First-principles data

Q: What does r2SCAN + spin-orbit coupling give for monoclinic Ag3SiF7 (space group Cm) (remark: The undoped crystal's own electrons and holes change the coefficient by 10 μV/K or more up to 10¹⁸ per cm³ at 900 K, and the second set's often at heavier doping and lower temperature too. Those values hang on the gap, and on giving electrons and holes the same relaxation time. r2SCAN usually makes a gap too narrow. HSE06 gives these bands a gap of 2.96 eV; The holes are so heavy that they may hop rather than move in bands, which the calculation assumes)?
A: The undoped carriers of each sign (900 K) is 1.5e+16 per cm³.

Task: estimate the DFT (r2SCAN) result for Hf2NbPd (space group P4/mmm).
Answer: field gradient Vzz (Hf) 7.88 ×10²¹ V/m², field gradient's asymmetry (Hf) 0.00, quadrupole coupling size (Hf) 642 MHz, highest NQR line (Hf) 138 MHz, field gradient Vzz (Nb) 9.99 ×10²¹ V/m² and field gradient's asymmetry (Nb) 0.00

Q: What does hybrid DFT (HSE06) give for orthorhombic magnesium germanium arsenide (space group Pna21) (temperature: 300)?
A: The lattice thermal conductivity along c at 300 K by the Boltzmann equation in HSE06 is 12.05 W/(m K) and the rise in the lattice thermal conductivity in HSE06 at 300 K with one isotope of each element is 1.9 %.

Q: What does DFT (PBEsol) give for a neutral Mo vacancy (site 1 of 2) in Ti2SiMoC4 (space group P3m1) (48-atom cell, from the pure elements)?
A: The formation energy is 2.67 eV.